When Ba5Al2Ge7 (C2/m) is calculated with r2SCAN, the product of resistivity and electron mean free path along the least favourable axis is 86.7 ×10⁻¹⁶ Ω m². We ran HSE06 on UHfTe4 (P2/m) and found that its calculated Eg (direct) is 0.87 eV. When Fe13Si2 (101) (P-1) is calculated with r2SCAN, the surface formation energy is 2.4 J m-2. When Sc6SeO12 (R-3) is calculated with HSE06, the V/N is 11 Å3/atom.